Calculated properties

r²SCAN+rVV10 run on CsYCdTe3 (space group Cmcm, No. 63) finished: density ρ = 5.37 g/cm³, energy relative to the most stable decomposition products = -20 meV atom⁻¹, E_coh = 3.64 eV/atom